DFT results

We ran r2SCAN on CaPt₆B₃ (space group Cm, no. 8) and found that its volume is 14.2 Å³ per atom. Measurements on CaZrO3 (orthorhombic perovskite, Pnma) find a refractive index of 2.05 (at 589 nm, least principal value). We ran r2SCAN on calcium zirconate (space group R3̄, no. 148) and found that its electronic permittivity is 3.82, its ionic permittivity is 10.4, its refractive index is 1.95, its birefringence is 0.130, its reflectance below the gap is 0.104 and its electronic polarisability is 7.90 Å³ per formula unit. We ran HSE06 on Bi₄As₂Se₃ (space group P3̄m1, no. 164) and found that its calculated least direct gap is 0.83 eV and its calculated band gap with spin-orbit coupling is 0.00 eV. We ran HSE06 with spin–orbit coupling on CaP₇ (space group P2₁/c, no. 14) and found that its undoped Seebeck coefficient with scattering by density of states (900 K) is -519 μV/K. We ran r²SCAN+rVV10 on Fr₂AgBiI₆ (space group Fm3̄m, no. 225) and found that its volume is 43.6 Å³ per atom. When NaBiSi₂O₆ (space group C2/c, no. 15) is calculated with r²SCAN shifted to the HSE06 gap with spin–orbit coupling, the refractive index at 589 nm (at 32° from a) is 1.81, the refractive index at 589 nm (along b) is 1.82 and the refractive index at 589 nm (at 46° from c) is 1.93. When TiV₂Sn (space group Ama2, no. 40) is calculated with r2SCAN, the field gradient Vzz (Ti) is 0.38 ×10²¹ V/m², the field gradient's asymmetry (Ti) is 0.92, the quadrupole coupling size (Ti) is 2.25 MHz, the highest NQR line (Ti) is 0.440 MHz, the field gradient Vzz (Sn) is 1.53 ×10²¹ V/m² and the field gradient's asymmetry (Sn) is 0.78. We ran r²SCAN with HSE06 band edges on N on As's site in IrAs3 (space group Im-3) (remark: further charges may be stable) and found that its zero phonon line (electron capture at charge -1) is 0.55 eV, its relaxation energy (electron capture at charge -1) is 0.35 eV, its mean phonon energy (electron capture at charge -1) is 12 meV, its lower bound on the Huang Rhys factor (electron capture at charge -1) is 29.5 and its classical barrier to nonradiative capture (electron capture at charge -1) is 0.03 eV. When Nb₂MoWPt₂Al₁₀ (space group Fmm2, no. 42) is calculated with PBEsol, the energy of formation is -0.44 eV per atom. We ran r2SCAN on amorphous Ta80P20 (remark: a learned potential made the glass) and found that its density is 14.6 g/cm³. When TmRhSn (space group P6̄2m, no. 189) is calculated with r2SCAN, the shear modulus is 49 GPa and the Young's modulus is 130 GPa. We ran GAM on Hg₂Cd₄SeTe₅ (space group P3m1, no. 156) and found that its volume is 37.7 Å³ per atom. We ran HSE06+D3(BJ) on ZrMoS₄ (space group Pm, no. 6) (+3% isotropic strain within the (001) plane) and found that its lowest optical phonon at the zone centre (negative if imaginary) is 112.4 cm⁻¹. When CrAt₃ (space group R3̄, no. 148) is calculated with r²SCAN+rVV10 shifted to the HSE06 gap, the calculated onset above band gap is 0.24 eV, the onset of direct absorption at 10 per μm is 1.69 eV, the direct absorption at 589 nm is 35 per μm and the efficiency of an ideal solar cell 0.5 μm thick by direct absorption is 25.8 %. We ran r²SCAN+U on chromium niobate (space group C2/m, no. 12) and found that its elastic constant (C44) is 48.3 GPa, its elastic constant (C55) is 54.6 GPa, its elastic constant (C66) is 52.2 GPa, its elastic constant (C15) is -2.7 GPa, its elastic constant (C25) is -6.3 GPa and its elastic constant (C35) is 9.5 GPa. When copper on the aluminum site (Cu_Al) in AgCuAl₂O₄ (space group P6̄m2, no. 187) (in the growth limit that most favours this defect) is calculated with r²SCAN with HSE06 band edges (remark: further charges may be stable), the formation energy with Fermi level in mid gap is 0.47 eV. We ran r2SCAN on Mg₅Al₂ (space group Ibam, no. 72) and found that its shear modulus is 25.1 GPa, its Young's modulus is 64.2 GPa, its Poisson ratio is 0.28, its density is 1.96 g/cm³, its hydrostatic bulk modulus is 48.0 GPa and its universal anisotropy index is 0.07. When a substitutional nitrogen impurity at the tellurium site (N_Te) in molybdenum ditelluride (space group P6̄m2, no. 187) (2h site at (1/3, 2/3, 0.08)) is calculated with r²SCAN+rVV10 with HSE06 band edges, the unpaired electrons (charge +1) is 0.00, the unpaired electrons (charge 0) is 1 and the unpaired electrons (charge -1) is 0.00. We ran r2SCAN on Na2PdPtP2S8 (space group Fmmm) and found that its mean electron mass is 0.54 electron masses. We ran r2SCAN on Sr2IrIn3 (space group P63/mmc) and found that its states at the Fermi level is 0.45 per eV per atom. When ordered CdSe₀.₅Te₀.₅ (space group P4̄m2, no. 115) (ε_[001] = -1.5%, uniaxial) is calculated with HSE06, the volume is 32.0 Å³ per atom. When CaGeSe₂ (space group P2₁/m, no. 11) is calculated with r²SCAN+rVV10, the energy above hull is 66 meV/atom, the cohesive energy is 4.14 eV/atom and the density is 4.56 g/cm³. We ran r2SCAN on PdBe₅ (space group F4̄3m, no. 216) and found that its electrons outside the atoms per formula unit is 3.94. When tin selenide (space group R3m, no. 160) is calculated with r²SCAN+rVV10, the electrons per atom (filled shells, Sn 5s) is 1.9, the band centre from the valence band top (filled shells, Sn 5s) is -6.32 eV, the electrons per atom (filled shells, Sn 5p) is 1.8, the electrons per atom (filled shells, Se 4p) is 4.5 and the band centre from the valence band top (filled shells, Se 4p) is -3.59 eV.